* ScNi2Al5 (#71): DFT (PBE) volume of the unit cell 253.3 Å³, number of atoms in the cell 16, volume per atom 15.83 Å³
* C6H8O4Zn (P-1): r2SCAN+rVV10 volume of the unit cell (Z = 2) 345.4 Å³, volume per atom 9.090 Å³
* ScCo2 (#227): r2SCAN+D4 volume of the unit cell 325.0 Å³, number of atoms in the cell 24
* MgTi2P2Cl2 (#8): DFT (PBEsol) volume of the unit cell 260.7 Å³, number of atoms in the cell 14
* ordered Mg0.25Cd0.5Hg0.25S (#6): DFT-LDA volume of the unit cell (8 atoms) 192.0 Å³
* ordered Ba0.5Sr0.5O (#164): hybrid DFT (HSE06) volume of the unit cell 148.9 Å³, number of atoms in the cell 8
* ScTi2InC (#123): r2SCAN+SOC volume of the unit cell (5 atoms) 81.20 Å³
* MgAuZn2 (#63): DFT (r2SCAN) volume of the unit cell 277.9 Å³, number of atoms in the cell 16, volume per atom 17.37 Å³
* SnGe (#156): PET-OMAD-S (machine-learned potential) volume of the unit cell 229.1 Å³, number of formula units Z 4
* Ge2HfTiO6 (#107): DFT (r2SCAN) volume of the unit cell 264.5 Å³, number of formula units Z 2, volume per atom 13.23 Å³
* Sc5SeS4 (Immm): PET-OMAD-S (machine-learned potential) volume of the unit cell 350.9 Å³, number of formula units Z 2
* BeGeP2 (#156): DFT (PBEsol) volume of the unit cell 69.05 Å³, number of atoms in the cell 4